Simulation summary

compound  symmetry  system  functional  remark  result
tetragonal La2Co4Ge3Sb  P4mm  -  r2SCAN  -  nearest neighbours (Co–Ge) 2.35 Å; nearest neighbours (Co–Sb) 2.50 Å; nearest neighbours (La–Co) 3.23 Å
Na2NHSO3  Pccn  -  r2SCAN  -  field gradient Vzz (N) 7.79 ×10²¹ V/m²; field gradient's asymmetry (N) 0.98; quadrupole coupling size (N) 3.85 MHz; highest NQR line (N) 3.83 MHz; field gradient Vzz (H) 3.81 ×10²¹ V/m²; field gradient's asymmetry (H) 0.11
orthorhombic CaYAgTe3 (calcium yttrium silver telluride)  Cmcm  -  PET-MAD-S 1.6 (machine-learned potential)  -  formation energy -1.36 eV per atom
α-quartz germanium oxide  -  V(O)-mediated N(O) diffusion, 1+ charge state  r2SCAN  r2SCAN's barrier changed by -0.34 eV from the smaller supercell to the larger, so it may not be converged in the cell's size; In r2SCAN a form with the empty site further from the guest, or the host further rearranged, lies up to 1.4 eV below the lowest compact form; The r2SCAN search in 243 sites also met a path whose top is at only about 2.0 eV  migration barrier (in all three dimensions) 2.86 eV
In2S3(001) [I4_1/amd] deposited on Ba3GeO(010) [Pnma]  -  -  r2SCAN+rVV10  -  work of separation 1.05 J/m²; shortest distance across 2.10 Å
orthorhombic FeF2 (ferrous fluoride)  Pbcn  -  r2SCAN+U  -  electron density of states mass 0.55 m_e; effective density of conduction states at 300 K 1e+19 per cm³; distance to the next conduction band of its spin 0.46 eV; hole mass 24 m_e; hole density of states mass 18 m_e; effective density of valence states at 300 K 1.9e+21 per cm³
triclinic NaZnHP2O7  P-1  at a temperature of 300 K  r2SCAN  -  frequency below which heat is carried (50%) 54 cm-1; frequency below which heat is carried (90%) 234 cm-1
Heusler LiPd2Ge  Fm-3m  -  PET-OMAD-S (machine-learned potential)  -  lowest optical phonon at the zone centre (negative if imaginary) 132.5 cm⁻¹
orthorhombic MnGaB (manganese gallium boride)  Cmmm  (110)-oriented surface, slab thickness = 11.1 Å  HSEsol  -  density of states within about 0.2 eV of the Fermi level 0.268 states/eV per atom; spin polarisation near the Fermi level -19.62 %; largest spin moment on one atom 3.267 μB
Fe11CoNi4  C2/m  -  HSEsol  -  density of states within about 0.4 eV of the Fermi level 0.311 states/eV per atom; spin polarisation near the Fermi level -31.94 %; largest spin moment on one atom 3.128 μB
orthorhombic Ba-Ag-Ga compound BaAg5Ga7  Imm2  -  r2SCAN  -  nearest neighbours (Ga–Ga) 2.66 Å; nearest neighbours (Ag–Ga) 2.70 Å; nearest neighbours (Ag–Ag) 2.77 Å; nearest neighbours (Ba–Ga) 3.38 Å
tetragonal La2Rh3IrGe4 (lanthanum rhodium iridium germanide)  P-4m2  -  r2SCAN  -  width of hyperbolic range 0.00 eV; mean interband ε2 from 800 to 2500 nm 38
Zr2TiIr9  P4/mmm  -  r2SCAN  -  nearest neighbours (Ir–Ir) 2.71 Å; nearest neighbours (Ti–Ir) 2.71 Å; nearest neighbours (Zr–Ir) 2.77 Å
GdYPBr2  P3m1  -  r2SCAN+rVV10  -  states at the Fermi level 0.24 per eV per atom
α-Si3N4  P31c  B on N's site, site 2a at 0 0 0.29  r2SCAN with HSE06 band edges  -  zero phonon line (hole capture at charge -1) 3.91 eV; relaxation energy (hole capture at charge -1) 1.16 eV; mean phonon energy (hole capture at charge -1) 67 meV; lower bound on the Huang Rhys factor (hole capture at charge -1) 17.3; classical barrier to nonradiative capture (hole capture at charge -1) 1.64 eV; emission peak if radiative (hole capture at charge -1) 2.76 eV
chalcopyrite ZnSiSb2  -  Zn(Si) defect  r2SCAN+rVV10 with HSE06 band edges  further charges may be stable  transition level above valence band (0/-1) 0.07 eV; transition level below conduction band (0/-1) 1.10 eV; transition level above valence band (-1/-2) 0.28 eV; transition level below conduction band (-1/-2) 0.90 eV